Simulation summary

MoPt9Sn2 in #123 | r2SCAN with spin–orbit coupling | spin magnetization μ₀M 0.09 T